monoclinic Si2SeS3 in Cm | PET-OMAD-S+D3(BJ) (machine-learned potential) | unit-cell volume: 275.3 Å³ | number of formula units Z: 2
Au4Ag in C2/m | r2SCAN | volume of the conventional unit cell: 174.8 Å³ | number of formula units Z: 2 | volume per atom: 17.48 Å³
orthorhombic Mn3Ir4 in Cmcm | r2SCAN | volume of the unit cell: 383.6 Å³ | number of atoms in the cell: 28
IrSn2 in Fm-3m | r2SCAN | cell volume: 258.1 Å³ | number of formula units Z: 4
tetragonal ordered In0.75Al0.25As in I-42m | PET-OMAD-S (machine-learned potential) | unit cell volume (16 atoms): 428.5 Å³
tetragonal Ca2Pd2H in P4/mmm | r2SCAN | unit-cell volume (Z = 1): 88.50 Å³
Ba2ZnAsSb in Cmc21 | PBEsol | volume of the unit cell: 661.8 Å³ | number of formula units Z: 4
orthorhombic LiNiIrO4 in Imma | r2SCAN+U | unit cell volume (Z = 4): 302.7 Å³
hexagonal Mg6NiBi2 in P-62m | r2SCAN | unit cell volume: 201.9 Å³ | number of atoms in the cell: 9 | volume per atom: 22.43 Å³
Al6As5N in P31m | PET-OMAD-S (machine-learned potential) | unit cell volume: 241.5 Å³ | number of formula units Z: 1
tetragonal Sc3Rh2Pt in P4/mmm | rev-vdW-DF2 | unit cell volume (Z = 1): 101.3 Å³ | volume per atom: 16.88 Å³
monoclinic TiMoN in P21/c | PBEsol | cell volume V (Z = 4): 142.4 Å³
tetragonal FeNi3Pt12 in P4/mmm | r2SCAN | unit-cell volume (Z = 1): 230.1 Å³ | volume per atom: 14.38 Å³
Cs2AgGaBr6 in I-42m | HSEsol | volume of the conventional unit cell (20 atoms): 812.6 Å³ | volume per atom: 40.63 Å³
rhombohedral MgLu2SiO6 in R-3 | PBEsol | volume of the unit cell (hexagonal axes): 302.6 Å³ | number of formula units Z: 3 | volume per atom: 10.09 Å³
tetragonal ThCo2B2 in I4/mmm | r2SCAN | volume of the unit cell (10 atoms): 125.9 Å³ | volume per atom: 12.59 Å³
phenacite-type Li2MoO4 | MS2 | conventional cell volume (hexagonal axes, 126 atoms): 1686 Å³
trigonal GaWTe3 in P3 | r2SCAN+D4 | unit cell volume: 1730 Å³ | number of atoms in the cell: 60 | volume per atom: 28.84 Å³
Cd6Te5Se in I222 | MACE-MPA-0 (machine-learned potential) | unit cell volume (24 atoms): 750.3 Å³ | volume per atom: 31.26 Å³
trigonal Ag2ZrP2 in P-3m1 | HSE06 | unit-cell volume (Z = 1): 92.27 Å³
monoclinic Sr2HfZrO6 in P21/c | MACE-MPA-0 (machine-learned potential) | unit cell volume: 282.5 Å³ | number of formula units Z: 2 | volume per atom: 14.13 Å³
rhombohedral Sb4Se3 in R-3m | r2SCAN+rVV10 | conventional cell volume (hexagonal axes, 21 atoms): 599.3 Å³
tetragonal TiTa2O7 in I-4m2 | r2SCAN+rVV10 | unit cell volume (20 atoms): 260.4 Å³ | volume per atom: 13.02 Å³
hexagonal La3Y2Ge3 in P63/mcm | r2SCAN | volume of the conventional unit cell: 453.8 Å³ | number of atoms in the cell: 16